Calculated properties

[EV93] tetragonal Fe₂NiB₂ [P4/mbm]: total magnetic moment = 3.94 μB per formula unit
[r²SCAN] rhombohedral europium oxychloride [R3̄m]: total magnetization per formula unit = 6.0 μ_B
[r²SCAN] hexagonal Ti₃Ta₃Mn₆Ge₂Si₄ [P6̄2m] (remark: the magnetic order is undecided): net magnetic moment = 0.00 μB per formula unit
[HSE06] SrFe2HfO6 [P4/mmm] (remark: another spin order may be lower): net magnetic moment = 10.0 μB/formula unit
[r²SCAN] tetragonal MgCrRh₆ [P4/mmm]: total moment μ_tot = 0.00 μB per formula unit
[r²SCAN+D4] rhodochrosite (MnCO3) [R-3c] (remark: in its own antiferromagnetic order): magnetic moment = 0.00 μB/formula unit
[r²SCAN+rVV10] SiTeSe [I212121]: total magnetic moment = 0.00 μB/formula unit
[r²SCAN] rhombohedral Na₂Pb₂O₃ [R32]: net moment per formula unit = 0.00 μB
[r²SCAN+rVV10] monoclinic AsOBr [C2]: total moment μ_tot = 0.00 μB per formula unit
[PBE] hexagonal Sc₅Sn₃ [P6₃/mcm]: total spin moment per formula unit = 0.00 μB
[HSE06] tetragonal Ge₁₁Si₆ [I4̄]: total magnetic moment = 0.00 μB/formula unit
[PBE] orthorhombic LuCrB₄ [Pbam]: total moment μ_tot = 0.00 μB per formula unit
[r²SCAN] UPtSn [F-43m] (remark: other calculations of this phase find no net moment): magnetic moment = 2.02 μB/formula unit
[r²SCAN] BaGa2O4 [P21]: magnetic moment = 0.00 μB per formula unit
[r²SCAN] hexagonal CePdSb [P6₃/mmc] (remark: other calculations of this phase find no net moment): total moment μ_tot = 1.01 μB per formula unit
[r²SCAN+rVV10] monoclinic La₂Pd₂S₅ [C2/m]: total moment μ_tot = 0.00 μB per formula unit